DFT results

Q: What does r2SCAN+U give for orthorhombic BaTbMn₂O₆ in Cmmm, No. 65?
A: The energy above the ground-state hull is 50 meV/atom, the DOS at the Fermi level is 0.12 per eV per atom, the Sommerfeld parameter γ from the bare DOS at EF is 2.8 mJ/(mol K²), the mass per unit volume is 7.20 g/cm3 and the non-4f contribution to the total magnetic moment is 7 μB per formula unit.

Task: estimate the DFT (PBEsol) result for cubic Ca₂AgAu in Fm3̄m, No. 225.
Answer: lowest zone-center optical phonon frequency (negative if imaginary) 54.21 cm⁻¹, coefficient of linear expansion at 300 K averaged over the three principal axes 21.57 ppm/°C, Grüneisen coefficient at a temperature of 300 K 1.834, Cp(300 K) 102.28 J/(mol K) and entropy at 298.15 K 184.52 J/(mol K)

Task: estimate the DFT (r2SCAN) result for rhombohedral Ca₂In₁₇ in R3̄m, No. 166.
Answer: cohesive energy of the solid 2.52 eV/atom, DOS at the Fermi level 0.38 per eV per atom, Sommerfeld parameter γ from the bare DOS at EF 17.1 mJ/(mol K²) and mass per unit volume 6.57 g/cm3

Q: What does PBEsol+DMFT give for MnFe4Al3 in P4/mmm (+1% uniaxial strain along [001])?
A: The Sommerfeld coefficient is 64.352 mJ/(mol K²).

Q: What does r2SCAN+rVV10 give for tetragonal Sr₂Bi in I4/mmm, No. 139?
A: The specific heat (300 K) is 0.198 kJ/(kg K) and the electronic heat capacity is 0.6 J/(mol K).

Task: estimate the DFT (r2SCAN) result for orthorhombic TaPdAu in Imm2, No. 44.
Answer: energy above the ground-state hull 0.0 meV/atom, cohesive energy of the solid 5.48 eV/atom, DOS at the Fermi level 0.42 per eV per atom, Sommerfeld parameter γ from the bare DOS at EF 2.97 mJ/(mol K²), mass per unit volume 16.48 g/cm3 and DFT+SOC formation energy -0.343 eV/atom

Task: estimate the DFT (r2SCAN) result for BaLaMg2Sn2 in P-3m1.
Answer: energy above the ground-state hull 64 meV/atom, cohesive energy of the solid 3.29 eV/atom, DOS at the Fermi level 0.51 per eV per atom, Sommerfeld parameter γ from the bare DOS at EF 7.20 mJ/(mol K²), mass per unit volume 4.98 g/cm3 and DFT+SOC formation energy -0.640 eV/atom

Task: estimate the DFT (r2SCAN) result for trigonal LaSnSbO₆ in P312, No. 149.
Answer: constant-volume heat capacity at 50 K 29.7 J/(mol K), constant-volume heat capacity at 100 K 71.1 J/(mol K), constant-volume heat capacity at 200 K 134.1 J/(mol K), constant-volume heat capacity at 298 K 170.1 J/(mol K), constant-volume heat capacity at 600 K 207.9 J/(mol K) and constant-volume heat capacity at 1000 K 217.8 J/(mol K)